Formula & Space group & Method & Result \\
\hline
orthorhombic LiCr$_2$N$_3$ & Cmcm & DFT (r2SCAN) & volume of the conventional unit cell (24 atoms) 240.0 Å³ \\
Nb$_2$SC MAX phase & - & DFT (r2SCAN) & volume of the conventional unit cell (Z = 2) 110.5 Å³; volume per atom 13.81 Å³ \\
rhombohedral Mg$_3$S$_2$Se & R3m & MACE-MPA-0 (machine-learned potential) & volume of the conventional unit cell (hexagonal axes) 442.5 Å³; number of atoms in the cell 18 \\
monoclinic PbGe$_2$S$_3$ & P2$_1$/m & DFT (PBEsol) & volume of the conventional unit cell (Z = 2) 257.7 Å³ \\
trigonal Ti$_2$Nb$_3$WN$_6$ & P3m1 & SevenNet-l3i5 (machine-learned potential) & volume of the conventional unit cell (12 atoms) 125.8 Å³ \\
hexagonal Ca$_{10}$V$_6$O$_{25}$ & P$\bar{6}$ & DFT (r2SCAN) & volume of the conventional unit cell 587.5 Å³; number of formula units Z 1 \\
hexagonal SiGe & P$\bar{6}$m2 & PET-MAD-S 1.6 (machine-learned potential) & volume of the conventional unit cell 85.54 Å³; number of formula units Z 2 \\
tetragonal Ga$_2$B & I4/mmm & DFT (r2SCAN) & volume of the conventional unit cell 184.6 Å³; number of atoms in the cell 12 \\